DFT results

formula; symmetry; case; theory; remark; result
EuOs4B4; No. 86; -; DFT-r2SCAN; -; "local magnetic moment on Eu 6.55 μ_B; local magnetic moment on Os -0.16 μ_B"
Cu2HgGeSeS3; Cm; -; r²SCAN + SOC; The undoped crystal's own electrons and holes change the coefficient by 10 μV/K or more up to 10¹⁸ per cm³ at 300 K, up to 10¹⁹ at 600 K and up to 10²⁰ at 900 K, and the second set's often at heavier doping and lower temperature too. Those values, of which some even have their sign reversed, hang on the gap, and on giving electrons and holes the same relaxation time. r2SCAN usually makes a gap too narrow. HSE06 gives these bands a gap of 0.95 eV; "thermopower S (undoped, T = 300 K) -270 μV/K; thermopower S (undoped, T = 600 K) -128 μV/K; thermopower S (undoped, T = 900 K) -95 μV/K"
ZnMnScS4; No. 74; -; DFT-r2SCAN; -; "one-dimensional rms displacement of Zn atoms at 298 K 0.104 Å; one-dimensional rms displacement of Mn atoms at 298 K 0.095 Å; one-dimensional rms displacement of Sc atoms at 298 K 0.100 Å; one-dimensional rms displacement of S atoms at 298 K 0.098 Å"
Ca4BiNTe; No. 63; CB electrons; HSE06 + SOC; -; "peak thermoelectric power factor per relaxation time at 300 K 2.8 ×10¹⁰ W/(m K² s); peak thermoelectric power factor per relaxation time at 600 K 9.1 ×10¹⁰ W/(m K² s); peak thermoelectric power factor per relaxation time at 900 K 19 ×10¹⁰ W/(m K² s)"
LaMnGaO5; No. 55; -; r²SCAN+U and HSE06; -; "optical dielectric constant 4.79; ionic permittivity 9.36; refractive index (RI) 2.19; refractive index anisotropy (Δn) 0.213; normal-incidence reflectivity from ε∞ 0.139; electronic polarizability αe 12.7 Å³ per formula unit"
YScIr(10-10) surface; No. 189; d_slab = 18.3 Å; DFT (LDA); -; mean density of states in a window of roughly ±0.2 eV centred on EF 1.120 states/eV per atom
Ruddlesden–Popper Ba3Sn2O7; -; oxygen vacancy (VO), 2b site (0, 0, 0.5); r²SCAN with HSE06 band edges; further charges may be stable; "E(+2/+1) - E_VBM 2.60 eV; E_CBM - E(+2/+1) 0.94 eV; E(+1/0) - E_VBM 2.70 eV; E_CBM - E(+1/0) 0.84 eV"
CaMg2Al2Se6; P1; -; DFT-PBEsol; -; "lowest optical phonon frequency at Γ (imaginary shown as negative) 44.84 cm⁻¹; mean high-frequency relative permittivity 5.168; direction-averaged n(0) 2.273"